DFT results

Crystal  Space group  Functional  DOS(EF) [per eV per atom]
CaYbAgSi3  Fmmm  r²SCAN  0.35
Ca5Pt2Ge  I4/mcm  r²SCAN  0.55
Sr2MgZn4Si3  P-4m2  r²SCAN  0.25
CaSc5Zn6  Immm  r²SCAN  0.63
Ag6SnSb  Pmm2  r²SCAN  0.22
Zn7Ga  Fm-3m  r²SCAN  0.31
Sc2ZnIn  Fm-3m  r²SCAN  0.76
TiCoRhGe  F-43m  r²SCAN  0.13
SrCo3Si2  P6/mmm  r²SCAN  0.45
Ta2MoTe6  Cm  r²SCAN+rVV10  0.55
CaTaB4  P6/mmm  r²SCAN  0.30
YFe4Ga8  I4/mmm  r²SCAN  0.40